Compound & Space group & Case & Functional & Result \\
\hline
Sc₂Si₄O₁₁ & P1̄ & - & r²SCAN & shear modulus μ 65 GPa; Young's modulus of elasticity 167 GPa \\
(001) X2-Lu₂SiO₅ surface & - & outermost layer Lu, subsurface O and O, from the bulk band edges & HSE06 & surface electron affinity χ 0.6 eV \\
K₃SrF₅ & P2₁/m & - & r²SCAN & ρ_calc 3.01 g/cm^3; formation energy with respect to competing phases 35 meV/atom; cohesive energy per atom 4.30 eV atom⁻¹ \\
H9Si3N & P-1 & - & r²SCAN+rVV10 & centroid of the N-projected phonon DOS 612 cm-1; centroid of the H-projected phonon DOS 1192 cm-1; centroid of the Si-projected phonon DOS 334 cm-1 \\
LuInF₄ & C2/c & - & r²SCAN & lowest zone-center optical phonon frequency (negative if imaginary) 35.81 cm-1 \\
(112̄0) TaNb₂C₂ surface & R3̄m & 4.7 Å thick & rev-vdW-DF2 & electron work function 3.8 eV \\
Ni6In2SnSb & P2 & Al substituting for In (site 2 of 2), 1 in 6 & HSE06 & density of states within about 0.4 eV of the Fermi energy 0.385 states/eV per atom \\
W₄NiGaC₂ & P6̄m2 & - & MS1 & heat of formation 0.2 eV atom⁻¹ \\
Ag5Zn2Al4 & C2/m & - & r²SCAN & N(E_F) 0.27 per eV per atom \\
Ba₃HfO₅ & C2/m & - & r²SCAN & average volume per atom 20 Å3/atom \\
ScMgIr₂Ga₂ & P3̄m1 & - & r²SCAN & absorption cross section per unit volume of a small sphere in water from 400 to 700 nm 15 μm²/μm³; absorption cross section per unit volume of a small sphere in water from 700 to 1350 nm 4.6 μm²/μm³ \\
Cs₆PbS₄ & P6₃mc & - & r²SCAN+rVV10 & highest phonon frequency ω_max 242 cm-1; highest LO phonon frequency at Γ 242 cm-1; mean vibrational frequency 89 cm-1; Debye temperature θ_D from the average phonon frequency 170 K; largest gap in the phonon spectrum 27 cm-1; E_ZPE 16.5 meV/atom \\